DFT results

## ZrMoW4 (F-43m)
PBEsol results
remark: doubtful
electron-phonon coupling strength λ: 1.493
electronic mean free path ℓ at 300 K: 1.323 nm